Calculated properties

| Crystal | Space group | Theory | Remark | Result |
|---|---|---|---|---|
| Co$_4$Ni$_7$Ir | P$\bar{1}$ | r²SCAN | - | stiffness matrix element C$_{44}$ 107 GPa; stiffness matrix element C$_{55}$ 83.7 GPa; stiffness matrix element C$_{66}$ 132 GPa; stiffness matrix element C$_{14}$ -0.2 GPa; stiffness matrix element C$_{15}$ -37.8 GPa; stiffness matrix element C$_{16}$ -2.9 GPa |
| YZn$_{10}$Al$_2$ | Fmmm | r²SCAN | - | stiffness matrix element C$_{11}$ 139 GPa; stiffness matrix element C$_{12}$ 60.2 GPa; stiffness matrix element C$_{13}$ 54.4 GPa; stiffness matrix element C$_{22}$ 164 GPa; stiffness matrix element C$_{23}$ 67.1 GPa; stiffness matrix element C$_{33}$ 163 GPa |
| C$_{17}$H$_{16}$N$_2$S | P$\bar{1}$ | r2SCAN+rVV10 | - | stiffness matrix element C$_{44}$ 9.4 GPa; stiffness matrix element C$_{55}$ 8.3 GPa; stiffness matrix element C$_{66}$ 12.9 GPa; stiffness matrix element C$_{14}$ -2.2 GPa; stiffness matrix element C$_{15}$ -1.8 GPa; stiffness matrix element C$_{16}$ -5.0 GPa |
| Rb$_2$TiSe$_2$S | P$\bar{1}$ | r2SCAN+rVV10 | - | stiffness matrix element C$_{11}$ 35.0 GPa; stiffness matrix element C$_{12}$ 7.6 GPa; stiffness matrix element C$_{13}$ 7.4 GPa; stiffness matrix element C$_{22}$ 33.4 GPa; stiffness matrix element C$_{23}$ 14.6 GPa; stiffness matrix element C$_{33}$ 38.5 GPa |
| Bi$_6$CrO$_{12}$ | R$\bar{3}$ | r²SCAN | elastically unstable | stiffness matrix element C$_{11}$ 108 GPa; stiffness matrix element C$_{12}$ 61.9 GPa; stiffness matrix element C$_{13}$ 48.5 GPa; stiffness matrix element C$_{33}$ 198 GPa; stiffness matrix element C$_{44}$ 9.6 GPa; stiffness matrix element C$_{14}$ 17.4 GPa |
| C8H10N14O4 | P-1 | r2SCAN+rVV10 | - | stiffness matrix element C$_{24}$ 0.3 GPa; stiffness matrix element C$_{25}$ -0.1 GPa; stiffness matrix element C$_{26}$ -1.1 GPa; stiffness matrix element C$_{34}$ -11.7 GPa; stiffness matrix element C$_{35}$ -6.4 GPa; stiffness matrix element C$_{36}$ 0.2 GPa |
| Y$_2$O$_2$(CO$_3$) (yttrium oxycarbonate) | Cmcm | r²SCAN | - | stiffness matrix element C$_{44}$ 97.7 GPa; stiffness matrix element C$_{55}$ 58.0 GPa; stiffness matrix element C$_{66}$ 36.7 GPa |
| BaSr$_2$Al$_2$Sn$_2$ | Immm | r²SCAN | - | stiffness matrix element C$_{11}$ 91.1 GPa; stiffness matrix element C$_{12}$ 14.8 GPa; stiffness matrix element C$_{13}$ 19.1 GPa; stiffness matrix element C$_{22}$ 66.2 GPa; stiffness matrix element C$_{23}$ 20.4 GPa; stiffness matrix element C$_{33}$ 81.5 GPa |
| Ag$_3$In$_2$GaSe$_6$ | C2 | r2SCAN+rVV10 | - | stiffness matrix element C$_{11}$ 80.6 GPa; stiffness matrix element C$_{12}$ 48.9 GPa; stiffness matrix element C$_{13}$ 38.6 GPa; stiffness matrix element C$_{22}$ 60.8 GPa; stiffness matrix element C$_{23}$ 49.6 GPa; stiffness matrix element C$_{33}$ 81.7 GPa |
| C18H14CuN8 | P-1 | r2SCAN+rVV10 | - | stiffness matrix element C$_{45}$ -1.8 GPa; stiffness matrix element C$_{46}$ -0.6 GPa; stiffness matrix element C$_{56}$ 2.7 GPa |
| henmilite (Ca2Cu[B(OH)4]2(OH)4) | P-1 | r²SCAN | - | stiffness matrix element C$_{44}$ 25.5 GPa; stiffness matrix element C$_{55}$ 23.3 GPa; stiffness matrix element C$_{66}$ 20.1 GPa; stiffness matrix element C$_{14}$ -7.6 GPa; stiffness matrix element C$_{15}$ -0.8 GPa; stiffness matrix element C$_{16}$ 4.0 GPa |
| CsBa$_2$SnS$_4$Cl | P2$_1$/c | r2SCAN+rVV10 | - | stiffness matrix element C$_{11}$ 63.3 GPa; stiffness matrix element C$_{12}$ 26.9 GPa; stiffness matrix element C$_{13}$ 21.8 GPa; stiffness matrix element C$_{22}$ 52.5 GPa; stiffness matrix element C$_{23}$ 20.5 GPa; stiffness matrix element C$_{33}$ 48.4 GPa |
| Y(CH$_3$ON)$_2$(HCO$_2$)$_3$ | C2 | r²SCAN | - | stiffness matrix element C$_{11}$ 79.0 GPa; stiffness matrix element C$_{12}$ 31.3 GPa; stiffness matrix element C$_{13}$ 27.9 GPa; stiffness matrix element C$_{22}$ 43.5 GPa; stiffness matrix element C$_{23}$ 25.7 GPa; stiffness matrix element C$_{33}$ 66.0 GPa |
| Ca$_2$Ni$_4$PdAs$_3$ | P$\bar{4}$m2 | r²SCAN | - | stiffness matrix element C$_{11}$ 168 GPa; stiffness matrix element C$_{12}$ 62.9 GPa; stiffness matrix element C$_{13}$ 108 GPa; stiffness matrix element C$_{33}$ 168 GPa; stiffness matrix element C$_{44}$ 40.0 GPa; stiffness matrix element C$_{66}$ 28.0 GPa |
| Ba$_2$OTe | Cmcm | r2SCAN+rVV10 | - | stiffness matrix element C$_{44}$ 6.9 GPa; stiffness matrix element C$_{55}$ 20.9 GPa; stiffness matrix element C$_{66}$ 30.2 GPa |
| Ca8In2Sn | C2/m | r²SCAN | - | stiffness matrix element C$_{46}$ -0.3 GPa |
| C$_{24}$H$_{18}$CuN$_8$O$_2$ | P$\bar{1}$ | r2SCAN+rVV10 | - | stiffness matrix element C$_{11}$ 23.8 GPa; stiffness matrix element C$_{12}$ 9.0 GPa; stiffness matrix element C$_{13}$ 8.0 GPa; stiffness matrix element C$_{22}$ 31.4 GPa; stiffness matrix element C$_{23}$ 22.0 GPa; stiffness matrix element C$_{33}$ 36.5 GPa |
| Bi$_3$(Se$_2$O$_5$)(SeO$_3$)$_3$F | P2$_1$ | r²SCAN | - | stiffness matrix element C$_{46}$ -1.5 GPa |
| C$_4$H$_8$K$_2$N$_4$NiO$_{10}$ | P2$_1$/c | r2SCAN+U+rVV10 | - | stiffness matrix element C$_{44}$ 19.8 GPa; stiffness matrix element C$_{55}$ 18.5 GPa; stiffness matrix element C$_{66}$ 13.5 GPa; stiffness matrix element C$_{15}$ -2.1 GPa; stiffness matrix element C$_{25}$ 2.2 GPa; stiffness matrix element C$_{35}$ -13.5 GPa |
| RuSb | Pnma | r²SCAN | - | stiffness matrix element C$_{44}$ 61.4 GPa; stiffness matrix element C$_{55}$ 81.2 GPa; stiffness matrix element C$_{66}$ 112 GPa |
| BaRh$_2$(SeO$_3$)$_4$ | P2/c | r²SCAN | - | stiffness matrix element C$_{46}$ 6.2 GPa |
| Ca2In9Ga | P4/mmm | r²SCAN | - | stiffness matrix element C$_{11}$ 55.2 GPa; stiffness matrix element C$_{12}$ 37.7 GPa; stiffness matrix element C$_{13}$ 33.8 GPa; stiffness matrix element C$_{33}$ 59.5 GPa; stiffness matrix element C$_{66}$ 20.6 GPa |
| CaAuScSe$_3$ | P2$_1$/m | r²SCAN | - | stiffness matrix element C$_{44}$ 27.6 GPa; stiffness matrix element C$_{55}$ 18.0 GPa; stiffness matrix element C$_{66}$ 38.4 GPa; stiffness matrix element C$_{15}$ -2.8 GPa; stiffness matrix element C$_{25}$ 6.0 GPa; stiffness matrix element C$_{35}$ 7.6 GPa |
| Sr2NbN3 | C2/c | r²SCAN | - | stiffness matrix element C$_{44}$ 40.6 GPa; stiffness matrix element C$_{55}$ 40.9 GPa; stiffness matrix element C$_{66}$ 30.4 GPa; stiffness matrix element C$_{15}$ -10.9 GPa; stiffness matrix element C$_{25}$ -13.9 GPa; stiffness matrix element C$_{35}$ 2.5 GPa |